First-principles data

Mg3Zr2TiN6 (C2/m) / HSE06 / theoretical minimum direct band gap 2.04 eV / theoretical band gap with SOC 1.73 eV
NbAs₂ (C2/m), (20-1) slab / r2SCAN / specific surface energy 1.10 J/m^2
Th2AsBr2 (P-3m1) / r²SCAN+rVV10 / DOS at the Fermi level (SOC included) 0.32 per eV per atom
YNbB4 (Immm) / r2SCAN / average Bader volume of Y 11.8 Å³ / average Bader volume of Nb 13.2 Å³ / average Bader volume of B 9.4 Å³
CdSb-type ZnSb, 300 K / r2SCAN / frequency at 50% cumulative lattice thermal conductivity for 100 nm grains 36 cm⁻¹ / frequency at 90% cumulative lattice thermal conductivity for 100 nm grains 74 cm⁻¹
Ba3YPtRuO9 (C2/m) / r2SCAN / largest magnetic moment from the spin density integrated over an atomic sphere 1.47 μ_B
BiY₈Sb₃Te₄ (R-3m) / r²SCAN+rVV10 / reflectance at 450 nm 33 % / reflectance at 550 nm 30 % / reflectance at 633 nm 26 % / reflectance at 650 nm 25 %
Mg4Cd3O7 (I4/mmm), on the lattice of Mg4Zn3O7 / HSE06 / theoretical minimum vertical band gap 3.246 eV